Calculated properties

| compound | symmetry | method | full-QHA orientation-averaged linear expansion coefficient αL at 300 K with the HSE06 hybrid functional [ppm/K] |
|---|---|---|---|
| SrCu4Zn2 | P21/c | fully quasi-harmonic phonons in HSE06 (with r2SCAN's k-mesh correction) | 27.2 |